Formula, Space group, Method, Result
Ni7Pt5, P2, r2SCAN, unit cell volume (12 atoms) 154.4 Å³
GaIrRhTi, "F4̄3m, #216", r2SCAN, unit cell volume (Z = 4) 228.0 Å³
CsPbP, R3m, LAK, volume of the conventional unit cell (hexagonal axes) 341.3 Å³; number of formula units Z 3
Co₃YSi₂, "P6/mmm, #191", PBE, cell volume 81.90 Å³; number of formula units Z 1; volume per atom 13.65 Å³
In3Al3N2As4, P3m1, PBEsol, conventional cell volume (12 atoms) 250.4 Å³
marcasite-type RuSb₂, -, PBEsol, unit cell volume 126.0 Å³; number of atoms in the cell 6
In₅BN₃P₃, "Cm, #8", PBEsol, unit cell volume 431.0 Å³; number of formula units Z 2
C15 Ir₂Sc, -, B3LYP, cell volume V 409.9 Å³; number of formula units Z 8
TiZr₅Si₄, "P4/m, #83", LDA, volume of the unit cell 174.3 Å³; number of formula units Z 1; volume per atom 17.43 Å³
NiTi₃Si₃, "C2/m, #12", r2SCAN, volume of the unit cell 395.6 Å³; number of atoms in the cell 28; volume per atom 14.13 Å³
Ce₂Cs₂S₅, "Cmce, #64", r2SCAN+rVV10, unit cell volume 1002 Å³; number of atoms in the cell 36
Gd2Li2In, P4/mbm, PBEsol, unit cell volume 232.2 Å³; number of atoms in the cell 10; volume per atom 23.22 Å³